compound, space group, functional, result
orthorhombic Sm3SbO7, Cmcm, r²SCAN, effective hole mass parallel to a 0.79 m₀; hole mass along the b-axis 3.2 m₀; c-axis hole effective mass 3.9 m₀
rhombohedral KScO2, R-3m, r²SCAN, hole effective mass mh* in the (001) plane 1.2 m₀; c-axis hole effective mass 8.5 m₀